{"compound": "B2 NiMn", "space_group": "Pm-3m, #221", "method": "RPBE", "conventional cell volume [Å³]": 25.76, "number of formula units Z": 1}
{"compound": "TiZrN2", "space_group": "C2/m, #12", "method": "r²SCAN", "conventional cell volume [Å³]": 174.0, "number of formula units Z": 4}
{"compound": "HfTi2C2", "space_group": "Immm", "method": "HSE06", "unit cell volume [Å³]": 130.4, "number of atoms in the cell": 10, "volume per atom [Å³]": 13.04}
{"compound": "Pt3Sn2Sb4", "space_group": "Pbca", "method": "r²SCAN", "volume of the unit cell [Å³]": 832.3, "number of formula units Z": 4, "volume per atom [Å³]": 23.12}
{"compound": "Cu3AgCd2Si2Se8", "space_group": "C2, #5", "method": "BLYP", "volume of the conventional unit cell (Z = 2) [Å³]": 814.2}
{"compound": "Be8Cd7PbSn16P32", "space_group": "P-4, #81", "method": "r2SCANh", "unit-cell volume [Å³]": 1449, "number of formula units Z": 1}
{"compound": "Mn21In2B6", "space_group": "Fm-3m", "method": "PBE", "unit cell volume (Z = 4) [Å³]": 1227, "volume per atom [Å³]": 10.58}
{"compound": "Pd3Te2", "space_group": "Cmcm, #63", "method": "BEEF-vdW", "volume of the unit cell (Z = 4) [Å³]": 413.4}
{"compound": "Ba2NdRuO6", "space_group": "Fm-3m, #225", "method": "r²SCAN", "volume of the unit cell [Å³]": 617.6, "number of formula units Z": 4, "volume per atom [Å³]": 15.44}
{"compound": "Nb2CSe2", "space_group": "P-3m1", "method": "HSE06+D3(BJ)", "unit cell volume [Å³]": 80.21, "number of atoms in the cell": 5}
{"compound": "pyrochlore yttrium dititanate", "space_group": "Fd-3m, #227", "method": "r²SCAN", "volume of the unit cell (88 atoms) [Å³]": 1029}
{"compound": "HgCd7S6Te2", "space_group": "P3m1, #156", "method": "optB88-vdW", "cell volume V [Å³]": 456.2, "number of atoms in the cell": 16}
{"compound": "Fe4Zn5", "space_group": "I4/mmm, #139", "method": "r²SCAN", "conventional cell volume (18 atoms) [Å³]": 230.8}
{"compound": "BiZnF5", "space_group": "C2/c, #15", "method": "r²SCAN", "unit cell volume [Å³]": 456.7, "number of formula units Z": 4, "volume per atom [Å³]": 16.31}
{"compound": "SnSi3Ge4", "space_group": "Cc, #9", "method": "r²SCAN", "conventional cell volume [Å³]": 734.1, "number of formula units Z": 4}
{"compound": "MoPd3", "space_group": "R-3m, #166", "method": "r2SCAN+rVV10", "conventional cell volume (hexagonal axes, 12 atoms) [Å³]": 177.6}
{"compound": "LuNi7O12", "space_group": "Im-3, #204", "method": "r2SCAN+U", "conventional cell volume [Å³]": 369.2, "number of formula units Z": 2, "volume per atom [Å³]": 9.230}
{"compound": "Ti2Ag", "space_group": "I4/mmm, #139", "method": "HSE12s", "unit cell volume [Å³]": 102.8, "number of atoms in the cell": 6, "volume per atom [Å³]": 17.13}
{"compound": "HgZnGaBi2", "space_group": "P2/m, #10", "method": "LDA", "unit cell volume (Z = 1) [Å³]": 129.5, "volume per atom [Å³]": 25.90}
{"compound": "AgBiGe2Se4", "space_group": "Cm, #8", "method": "r2SCAN+D4", "unit cell volume [Å³]": 383.5, "number of formula units Z": 2}
{"compound": "LuSeCl", "space_group": "P21/m", "method": "r²SCAN", "volume of the conventional unit cell (6 atoms) [Å³]": 150.4}
{"compound": "PoS2", "space_group": "R-3m", "method": "r2SCAN+D4", "conventional cell volume (hexagonal axes, Z = 3) [Å³]": 241.2}
{"compound": "La4IrAl", "space_group": "F-43m, #216", "method": "r²SCAN", "cell volume [Å³]": 2836, "number of atoms in the cell": 96}
{"compound": "YRu4B4", "space_group": "P42/n", "method": "PBE", "volume of the conventional unit cell [Å³]": 223.6, "number of formula units Z": 2}
{"compound": "SnGeTe2", "space_group": "Cm, #8", "method": "SevenNet-l3i5 (machine-learned potential)", "unit cell volume [Å³]": 494.4, "number of formula units Z": 4, "volume per atom [Å³]": 30.90}
{"compound": "TiTa4", "space_group": "R-3m, #166", "method": "PET-OMat-S (machine-learned potential)", "unit cell volume (hexagonal axes) [Å³]": 270.3, "number of formula units Z": 3}
{"compound": "CdMgSeTe", "space_group": "R3m", "method": "PBEsol+D3(BJ)", "cell volume (hexagonal axes) [Å³]": 349.5, "number of formula units Z": 3}
{"compound": "Ru7Al", "space_group": "I4/mmm, #139", "method": "PBEsol", "volume of the conventional unit cell (Z = 2) [Å³]": 215.8}
{"compound": "Mn2Ag3Ni3", "space_group": "P-4m2, #115", "method": "PBE", "cell volume (8 atoms) [Å³]": 113.7}
{"compound": "In2Ga2Se3Te", "space_group": "P3m1, #156", "method": "rev-vdW-DF2", "volume of the unit cell [Å³]": 460.8, "number of atoms in the cell": 16, "volume per atom [Å³]": 28.80}
{"compound": "Cs2PtH3F3", "space_group": "Fmm2, #42", "method": "PET-MAD-S 1.6 (machine-learned potential)", "unit cell volume [Å³]": 704.4, "number of atoms in the cell": 36}
{"compound": "AgGaNb2S5", "space_group": "P21/m, #11", "method": "r2SCAN+rVV10", "unit cell volume [Å³]": 355.5, "number of atoms in the cell": 18}